First-principles data

compound  space group  theory  remark  result  measured
Y7InO12  Pm  r2SCAN  -  ρ_calc 6.040 g/cm^3; mean NN distance 2.246 Å; a 5.960 Å; unit-cell edge length b 3.298 Å; c lattice constant 13.00 Å; interaxial angle β in the conventional cell 90.94 °  -
V3Al2O  P4132  PBEsol  -  ρ_calc 5.20 g/cm^3; signed distance to the hull of all other phases (positive above) 153 meV per atom; density of states at the Fermi level 0.77 per eV per atom  -
lanthanum silver carbide (LaAgC)  P4/nmm  r2SCAN  -  ρ_calc 6.422 g/cm^3; mean NN distance 2.580 Å; a 3.924 Å; c lattice constant 8.689 Å; mean C-site bond distance (CN = 4) 2.444 Å  -
zinc diselenide (ZnSe2)  P-421m  r2SCAN+rVV10  -  ρ_calc 5.14 g/cm^3; signed distance to the hull of all other phases (positive above) 100 meV per atom; E_coh 2.81 eV/atom  -
rhodium arsenide (Rh5As2)  Cmcm  r2SCAN+rVV10  -  ρ_calc 10.51 g/cm^3; signed distance to the hull of all other phases (positive above) 28 meV per atom; E_coh 5.45 eV/atom; density of states at the Fermi level 0.53 per eV per atom  -
copper aluminum phosphide (Cu4AlP2)  Amm2  r2SCAN+rVV10  -  ρ_calc 5.51 g/cm^3; signed distance to the hull of all other phases (positive above) 22 meV per atom  -
bismuth(III) sulfate (Bi2(SO4)3)  C2/c  r2SCAN  -  ρ_calc 4.01 g/cm^3  Bi2(SO4)3 (phase not stated): density 5.08 g/cm³
Ti6IrSn intermetallic  Pm-3  r2SCAN  -  ρ_calc 7.46 g/cm^3  -
Au(BF4)F  P4/n  r2SCAN  -  ρ_calc 5.50 g/cm^3  -
CaAuGa  Pnma  r2SCAN  -  ρ_calc 8.01 g/cm^3; signed distance to the hull of all other phases (positive above) 7 meV per atom; E_coh 3.55 eV/atom; density of states at the Fermi level 0.41 per eV per atom  -
Zr73Mo14W13 amorphous alloy  -  r2SCAN  a learned potential made the glass  volumetric mass density 8.134 g/cm^3; mean coordination number 12.527; average bond length d_avg 3.126 Å; per-atom formation energy 0.164 eV/atom  -
PrMg4Ga2 intermetallic  Cmmm  r2SCAN  -  ρ_calc 4.01 g/cm^3; signed distance to the hull of all other phases (positive above) 8 meV per atom; density of states at the Fermi level 0.40 per eV per atom  -
MgRh4Al3 intermetallic  I41/amd  r2SCAN  -  ρ_calc 7.974 g/cm^3; mean NN distance 2.580 Å; a 5.996 Å; c lattice constant 11.98 Å  -
amorphous Hf87Zr13 oxide  -  r2SCAN+rVV10  a learned potential made the glass  density d 8.92 g/cm^3  -
niobium technetium oxide (Nb3TcO10)  C2/m  r2SCAN  -  ρ_calc 4.54 g/cm^3; E_coh 6.36 eV/atom  -
barium strontium oxide (Ba3SrO3)  P63/mmc  r2SCAN  -  ρ_calc 5.40 g/cm^3; signed distance to the hull of all other phases (positive above) 177 meV per atom; E_coh 4.61 eV/atom  -
magnesium mercury telluride (MgHg2Te3)  Imm2  r2SCAN  -  ρ_calc 6.43 g/cm^3; signed distance to the hull of all other phases (positive above) 12 meV per atom; E_coh 2.05 eV/atom  -
GaAlGe2Si4Te2  R-3m  r2SCAN+rVV10  -  ρ_calc 4.13 g/cm^3; signed distance to the hull of all other phases (positive above) 16 meV per atom; E_coh 4.08 eV/atom  -
Sr2Au6Zn3 intermetallic  R-3c  r2SCAN  -  ρ_calc 11.45 g/cm^3; signed distance to the hull of all other phases (positive above) -29 meV per atom; E_coh 3.19 eV/atom; density of states at the Fermi level 0.33 per eV per atom  -
a-ZrO2-SiO2-Al2O3 (molar ratio 74.6:21.8:3.6)  -  r2SCAN+rVV10  a learned potential made the glass  density d 4.74 g/cm^3  -
calcium molybdenum oxide (CaMoO3)  P-1  r2SCAN  -  ρ_calc 4.94 g/cm^3; signed distance to the hull of all other phases (positive above) 127 meV per atom; E_coh 5.77 eV/atom  CaMoO3 (perovskite type, Pnma): density 5.171 g/cm³ (X-ray cell volume)
scandium niobium silicide (Sc2Nb3Si3)  Amm2  r2SCAN  -  ρ_calc 5.43 g/cm^3; signed distance to the hull of all other phases (positive above) 25 meV per atom; E_coh 5.91 eV/atom; density of states at the Fermi level 0.39 per eV per atom  -
HfGeCl6  R-3  r2SCAN+rVV10  -  ρ_calc 3.88 g/cm^3; signed distance to the hull of all other phases (positive above) 33 meV per atom; E_coh 4.00 eV/atom  -
CsRh4Zn2As2  P4/mmm  r2SCAN+rVV10  -  ρ_calc 8.04 g/cm^3; signed distance to the hull of all other phases (positive above) 80 meV per atom; E_coh 4.24 eV/atom; density of states at the Fermi level 0.34 per eV per atom  -
aluminum ruthenium oxide (Al2RuO5)  P-3m1  r2SCAN  -  ρ_calc 4.15 g/cm^3; signed distance to the hull of all other phases (positive above) 272 meV per atom; E_coh 5.70 eV/atom; density of states at the Fermi level 0.18 per eV per atom  -
potassium terbium zinc telluride (KTbZnTe3)  Cmcm  r2SCANh  -  ρ_calc 5.32 g/cm^3; signed distance to the hull of all other phases (positive above) 18 meV per atom  -
Cs3PuNb2O8  P-3m1  r2SCAN+U  -  ρ_calc 5.35 g/cm^3  -
a-Si0.64Al0.36O1.49N0.22  -  a learned potential  -  volumetric mass density 2.525 g/cm^3; atom density 75.455 atoms/nm³; cation coordination number (average) 4.082  -
magnesium manganese hafnium oxide (MgMn2HfO6)  R3  r2SCAN  -  ρ_calc 6.324 g/cm^3; mean NN distance 1.981 Å; a 5.157 Å; c lattice constant 13.98 Å; mean Hf-site bond distance (CN = 6) 2.082 Å  -
a-Mg0.55Si0.45O1.02N0.29  -  a learned potential  -  volumetric mass density 2.798 g/cm^3; atom density 83.863 atoms/nm³; cation coordination number (average) 4.450  -
potassium silver tin selenide (K2Ag2SnSe4)  P2/c  r2SCAN+rVV10  -  ρ_calc 4.89 g/cm^3; signed distance to the hull of all other phases (positive above) -2 meV per atom; E_coh 3.24 eV/atom  K2Ag2SnSe4 (monoclinic): density 4.845 g/cm³ (single crystal, X-ray density)
amorphous Si71P18Ge11 oxide  -  r2SCAN+rVV10  a learned potential made the glass  volumetric mass density 2.423 g/cm^3; E 57.1 GPa; avg. CN of cations 4.04; average bond length d_avg 1.623 Å; per-atom formation energy -2.69 eV/atom  -